First-principles data

According to r²SCAN, Cu2Ba4O7 (space group P21/c) has a rms displacement along one axis at 298 K (Ba) of 0.082 Å, a rms displacement along one axis at 298 K (Cu) of 0.073 Å and a rms displacement along one axis at 298 K (O) of 0.095 Å.
At the r²SCAN level, BaV(BF4)F6 (space group Pnma) shows a mean Bader basin volume (Ba) of 23.8 Å³, a mean Bader basin volume (V) of 5.7 Å³, a mean Bader basin volume (B) of 1.0 Å³ and a mean Bader basin volume (F) of 16.0 Å³.
According to r²SCAN, dilute-limit P incorporation in Ti3Sb (space group Pm-3n) (remark: it replaces Sb; with a chemical potential of -1.78 eV for the replaced atom) has a heat of solution from its element of -2.08 eV.
According to HSE, Ti_i in columbite TiO2 (remark: further charges may be stable) has a transition level above valence band (+4/+3) of 3.15 eV, a transition level below conduction band (+4/+3) of 1.04 eV, a transition level above valence band (+3/+2) of 3.36 eV, a transition level below conduction band (+3/+2) of 0.83 eV, a transition level above valence band (+2/+1) of 3.57 eV and a transition level below conduction band (+2/+1) of 0.62 eV.